[r2SCAN meta-GGA] NbO(PO4) (space group Cc): unit-cell volume = 360.4 Å³, number of atoms in the cell = 28, volume per atom = 12.87 Å³
[DFT (PBE)] ordered Ta0.5Nb0.5Se4 (space group P422): unit-cell volume (10 atoms) = 233.0 Å³